First-principles data

crystal & symmetry & system & functional & remark & result \\
\hline
TiPdSi & Pnma & CB electrons & r2SCAN with spin–orbit coupling & The undoped crystal's own electrons and holes change the coefficient by 10 μV/K or more up to 10²⁰ per cm³ at 300 K, up to 10²¹ at 600 K and up to 10²¹ at 900 K, and the second set's often at heavier doping and lower temperature too. Those values, of which some even have their sign reversed, hang on the overlap, and on giving electrons and holes the same relaxation time. HSE06 gives these bands no gap & thermoelectric power (TEP) at 900 K with doping of 1e+18 per cubic centimetre 12 uV/K; thermoelectric power (TEP) at 900 K with doping of 1e+19 per cubic centimetre 12 uV/K; thermoelectric power (TEP) at 900 K with doping of 1e+20 per cubic centimetre 7 uV/K; thermoelectric power (TEP) at 900 K with doping of 1e+21 per cubic centimetre -36 uV/K \\
Ag4CdGe2S7 & Cc & electrons & r2SCAN with spin–orbit coupling & - & thermoelectric power (TEP) at 900 K with doping of 1e+18 per cubic centimetre -424 uV/K; thermoelectric power (TEP) at 900 K with doping of 1e+19 per cubic centimetre -234 uV/K; thermoelectric power (TEP) at 900 K with doping of 1e+20 per cubic centimetre -85 uV/K \\